Calculated properties

According to PBE+D3(BJ), tetragonal Mg4CuO5 (I4/m) (remark: other calculations of this phase find no net moment) has a net magnetic moment per formula unit of 0.72 μB.

At the PBEsol+SOC level, tetragonal UAu2Si2 (P4/nmm) (remark: not the ground state) shows a net magnetic moment per formula unit of 2.16 μB.

According to r²SCAN, tetragonal PuNi2Ge2 (P4/nmm) has a net magnetic moment per formula unit of 0.00 μB.

At the GGA-PBEsol level, cubic Sc16IrZnGa6Al8 (Fm-3m) shows a net magnetic moment per formula unit of 0.00 μB.

At the r²SCAN+D4 level, orthorhombic ZrO(SeO3) (P2_12_12_1) shows a net magnetic moment per formula unit of 0.00 μB.

According to r²SCAN, trigonal MnFe2Co4Pt2 (P3m1) (remark: another spin order may be lower) has a net magnetic moment per formula unit of 17.02 μB.

At the HSE level, triclinic Ge5Si11 (P1) shows a net magnetic moment per formula unit of 0.00 μB.

According to PBE+U, tetragonal Cu3CrF6 (I4/mmm) has a net magnetic moment per formula unit of 0.00 μB.

According to HSE, rhombohedral Ba6SnNb4O18 (R-3m) has a net magnetic moment per formula unit of 0.00 μB.

At the GGA-PBEsol level, tetragonal Mn2Fe5In (I4/mmm) (remark: another spin order may be lower) shows a net magnetic moment per formula unit of 11.61 μB.

According to r²SCAN+rVV10, beta-MgMoO4 has a net magnetic moment per formula unit of 0.00 μB.

According to HSE, cubic Rb3ScF6 (Fm-3m) has a net magnetic moment per formula unit of 0.00 μB.

According to r²SCAN+rVV10, cubic NaLiPtGa (F-43m) has a net magnetic moment per formula unit of 0.00 μB.

At the r²SCAN+rVV10 level, KBe6IBr12 (R-3) shows a net magnetic moment per formula unit of 0.00 μB.

According to HSE, rhombohedral Tl2NiMnO6 (R3) has a net magnetic moment per formula unit of 5.0 μB.

According to r²SCAN, monoclinic MgPtAu4 (Cm) has a net magnetic moment per formula unit of 0.00 μB.

At the HSEsol level, Zr2VRe (R-3m) shows a net magnetic moment per formula unit of 0.00 μB.

According to r²SCAN, AgPd7O12 (P2/m) has a net magnetic moment per formula unit of 0.10 μB.

According to r²SCAN, TaO(AsO4) (P212121) has a net magnetic moment per formula unit of 0.00 μB.

According to r²SCAN, trigonal Zr14Nb3C16O2 (P-3m1) has a net magnetic moment per formula unit of 0.00 μB.

At the r²SCAN level, orthorhombic Fe2Co3PtNi2 (Pmmm) (remark: another spin order may be lower) shows a net magnetic moment per formula unit of 12.97 μB.

At the GGA-PBE level, tetragonal Cs2NiO2 (I4/mmm) (remark: other calculations of this phase find no net moment) shows a net magnetic moment per formula unit of 2.00 μB.

According to GGA-PBE, rhombohedral PdNi (R-3m) has a net magnetic moment per formula unit of 1.04 μB.

According to r²SCAN, orthorhombic YAlS3 (Pnma) has a net magnetic moment per formula unit of 0.00 μB.

According to GGA-PBEsol, monoclinic Mn7Al2O6 (C2/m) (remark: another spin order may be lower) has a net magnetic moment per formula unit of 21.68 μB.

At the LDA level, rhombohedral SrBi2Te4 (R-3m) shows a net magnetic moment per formula unit of 0.00 μB.

At the r²SCAN level, hexagonal Zr3BeB5 (P-6m2) shows a net magnetic moment per formula unit of 0.00 μB.

According to r²SCAN+rVV10, hexagonal Li2ZnGa (P6_3/mmc) has a net magnetic moment per formula unit of 0.00 μB.

According to r²SCAN+rVV10, hexagonal GdPo (P-6m2) has a net magnetic moment per formula unit of 7.95 μB.

At the WC level, orthorhombic LuVO3 (Pnma) shows a net magnetic moment per formula unit of 2.0 μB.

At the r²SCAN level, tetragonal SrCuSeF (P4/nmm) shows a net magnetic moment per formula unit of 0.00 μB.

According to r²SCAN, monoclinic GeTcO4 (C2/m) has a net magnetic moment per formula unit of 0.00 μB.